Computed values

At the r2SCAN on a learned potential's paths level, O diffusing interstitially in Zr6C3O2 [#12] (path: the easiest) shows an activation barrier for hopping of 3.10 eV.

At the optB88-vdW level, Nb3Ag [Pm-3n] shows a bulk modulus K of 169 GPa.

According to r2SCAN+rVV10 shifted to the HSE06 gap, Ba8AgBi5 [I-4] has a RI at 589 nm (polarization ⊥ c) of 4.28 and a refractive index at 589 nm for light polarized along c of 4.07.

At the r2SCAN+U+rVV10 level, a dittmarite-type NH4CoPO4·H2O(010) slab (terminated by 2 H, with N, 2 H and O beneath) shows a sphere-integrated magnetic moment of the topmost cobalt atoms of 2.61 Bohr magnetons.

At the vdW-DF2 level, ordered Hf0.5Zr0.5Mo2O8 [#5] shows an effective mass of electrons of 1.69 m_0.

According to DFT-r2SCAN, Mg2Pd5ZnSi2 [#127] has an imaginary part of the interband dielectric function at 0.5 eV of 90, an imaginary part of the interband dielectric function at 0.75 eV of 48, an imaginary part of the interband dielectric function at 1 eV of 34, an imaginary part of the interband dielectric function at 1.25 eV of 28, an imaginary part of the interband dielectric function at 1.5 eV of 17 and an imaginary part of the interband dielectric function at 2 eV of 9.5.

At the DFT-r2SCAN level, Sc2Cu2Sn [#127] shows a magnitude of the Cu quadrupole coupling constant of 16.2 MHz, a highest nuclear quadrupole resonance frequency of copper of 8.37 MHz, a main component Vzz of the EFG tensor at Sn of 10.4 ×10²¹ V/m² and a Sn quadrupolar asymmetry parameter ηQ of 0.00.

At the DFT-r2SCAN level, barium monoferrite (BaFe2S4) [#87] shows a dω/dP of the highest-frequency phonon of 7.7 cm-1/GPa, a mode Grüneisen parameter of the highest-frequency phonon of 0.59, a lowest mode Grüneisen parameter γi, excluding modes below 50 cm-1 of 0.0 and a bulk modulus B of 31 GPa.

According to DFT-r2SCAN, ZrTaAs [#62] has a main component Vzz of the EFG tensor at Zr of 2.51 ×10²¹ V/m², a Zr quadrupolar asymmetry parameter ηQ of 0.89, a magnitude of the Zr quadrupole coupling constant of 10.7 MHz, a highest nuclear quadrupole resonance frequency of zirconium of 2.88 MHz, a main component Vzz of the EFG tensor at Ta of -14.9 ×10²¹ V/m² and a Ta quadrupolar asymmetry parameter ηQ of 0.52.

According to DFT-PBEsol, ordered ZrIn0.5Al0.5 [#123] has a second-order elastic constant C13 of 73.72 GPa, a second-order elastic constant C33 of 172.6 GPa, a second-order elastic constant C44 of 84.95 GPa, a Poisson's ratio (Voigt–Reuss–Hill average) of 0.278, an aggregate compressional wave velocity VP of 5.196 km/s and a transverse elastic wave velocity in the polycrystal of 2.883 km/s.

At the r2SCAN+rVV10 level, the (100) surface of Pd2Pt5Bi [I4/mmm] shows a specific surface energy of 1.8 J/m2.

At the DFT-r2SCAN level, Ti11Co4Al9 [#65] shows a density of states at the Fermi level of 0.48 per eV per atom.